Simulation summary

Al2Ni6Dy3 (Im-3m), neutral vacancy on the Ni sublattice, Ni-rich regime / r2SCAN meta-GGA / defect formation energy without geometry optimisation: 1.94 eV / change in the non-4f part of the net moment: 0.0 Bohr magnetons
CuMgSi2As4 (I-4) / r2SCAN meta-GGA / interband part of Im ε(ω) at a photon energy of 0.5 eV: 27 / interband part of Im ε(ω) at a photon energy of 0.75 eV: 7.7 / interband part of Im ε(ω) at a photon energy of 1 eV: 6.2 / interband part of Im ε(ω) at a photon energy of 1.25 eV: 3.9 / interband part of Im ε(ω) at a photon energy of 1.5 eV: 2.1 / interband part of Im ε(ω) at a photon energy of 2 eV: 1.6
silver tetrafluoroaurate (I4/mcm) / r2SCAN with spin–orbit coupling (remark: The undoped crystal's own electrons and holes change the coefficient by 10 μV/K or more up to 10¹⁹ per cm³ at 900 K, and the second set's often at heavier doping and lower temperature too. Those values hang on the gap, and on giving electrons and holes the same relaxation time. r2SCAN usually makes a gap too narrow. HSE06 gives these bands a gap of 2.66 eV; The holes are so heavy that they may hop rather than move in bands, which the calculation assumes) / intrinsic carrier density at 600 K: 5.2e+15 per cm³ / intrinsic carrier density at 900 K: 6.5e+17 per cm³
TlGdSiS4 (P21) / r2SCAN+rVV10 / Gd-projected spin moment magnitude from a calculation with spin-orbit coupling: 6.95 Bohr magnetons
gallium arsenide, substitutional C impurity at the As site / HSE06 hybrid DFT / spin magnetic moment in the -1 charge state: 0 Bohr magnetons
AgYGe (F-43m), at a temperature of 300 K / r2SCAN meta-GGA (remark: metallic, and in good metals electrons carry most of the heat; the lattice part leaves out scattering by electrons, so may be too high) / κ_lat: 4.2 W/(m K) / isotope-pure lattice thermal conductivity (LTC): 4.3 W/(m K) / lattice thermal conductivity at a grain size of 100 nm: 2.2 W/(m K) / lattice thermal diffusivity (D_lat): 2.4 mm²/s / CV/V: 1.76 MJ/(m³ K) / heat-capacity-weighted phonon–phonon linewidth in per cent of frequency: 1.5
Mg3BeS2Se2 (R3m), -1.5% (10-10) biaxial strain / rSCAN / computed direct band gap: 3.095 eV
Ir6Ru5Cr (Cmmm) / r2SCAN meta-GGA / DOS(EF): 0.89 per eV per atom
MgSn2O3 (Pmn2_1), +2% (001) biaxial strain, out-of-plane dimension fixed / r2SCAN meta-GGA / direction-averaged hole mass mh (harmonic mean): 0.681 mₑ / median energy of optical excitations: 4.547 eV / E_strained − E_unstrained: 2.781 meV atom⁻¹ / mean in-plane stress (negative in compression): 1.379 GPa
Tl2Rh2NpS6 (C2/m) / r2SCAN shifted to the HSE06 gap / refractive index at 589 nm at 4° to the c axis: 3.69 / RI at 589 nm (vibration direction 21° from a): 3.87 / refractive index at 589 nm for light polarized at 15° to b: 3.92
La2ScGa (I4/mmm) / r2SCAN meta-GGA / mass per unit volume: 5.33 g/cm³ / energy above the lowest-energy combination of other phases: 52 meV atom⁻¹ / cohesive energy: 4.04 eV atom⁻¹ / electronic density of states at the Fermi level N(EF): 0.84 per eV per atom
HfS2 (P21/m), at 300 K / r2SCAN meta-GGA / median phonon MFP for thermal transport: 60 nm / median heat-carrier speed: 2.4 km/s / median lifetime of heat-carrying phonons: 22 ps
Al2InSc2 (Cmmm) / r2SCAN meta-GGA (remark: metallic, and in good metals electrons carry most of the heat) / ratio of bulk to shear moduli (K/G): 1.45 / speed of sound (longitudinal): 6.03 km/s / vt: 3.62 km/s / mean sound velocity vm: 4.00 km/s / θD: 440 K / amorphous limit of the lattice thermal conductivity: 1.0 W/(m K)
BaSr4 (R-3m) / r2SCAN meta-GGA / mass per unit volume: 2.74 g/cm³
IrAu3OF4 (P1) / r2SCAN meta-GGA (remark: the magnetic order is undecided) / maximum local moment m_max: 0.64 Bohr magnetons / μ0M: 0.04 T / modulus of the electron spin polarization P(EF): 18 % / lowest energy among non-FM spin configurations, referenced to FM: -3 meV per magnetic atom
GaInCa2N2 (P4mm), substitutional Al impurity at the Ga site, 1 out of 4 / DFT (PBEsol) / energy of substitution: -0.2 eV
Ca6Sr2Ba (P4_2/mnm) / r2SCAN meta-GGA / DOS(EF): 1.31 per eV per atom
xanthiosite (nickel arsenate) / HSE06 hybrid DFT / computed VBM–CBM gap: 4.3 eV
Cu(BF4)F (P4/n) / r2SCAN meta-GGA / K0: 50 GPa
ZnRh6Fe (P4/mmm) / r2SCAN meta-GGA / iron electric field gradient (Vzz): -0.23 ×10²¹ V/m² / asymmetry parameter of the electric field gradient at Fe: 0.00 / zinc electric field gradient (Vzz): 0.42 ×10²¹ V/m² / asymmetry parameter of the electric field gradient at Zn: 0.00 / Zn quadrupolar coupling magnitude: 1.23 MHz / highest pure quadrupole resonance frequency of zinc: 0.369 MHz
C12H16CoN2O8 (Imm2) / r2SCAN+rVV10 (remark: without LO-TO splitting) / ω_max(Γ): 3379 cm^-1
AgCa2 (I4/mcm) / r2SCAN meta-GGA (remark: metallic, and in good metals electrons carry most of the heat) / ratio of bulk to shear moduli (K/G): 2.44 / speed of sound (longitudinal): 3.73 km/s / vt: 1.92 km/s / mean sound velocity vm: 2.15 km/s / θD: 204 K / amorphous limit of the lattice thermal conductivity: 0.43 W/(m K)
Mg3Cu2O5 (C2/m) / r2SCAN+U / mass per unit volume: 4.83 g/cm³ / energy above the lowest-energy combination of other phases: 30 meV atom⁻¹
Mn5FeO12 (C2/m) / r2SCAN+U+rVV10 / site-averaged Fe spin moment (incl. induced contributions): 2 Bohr magnetons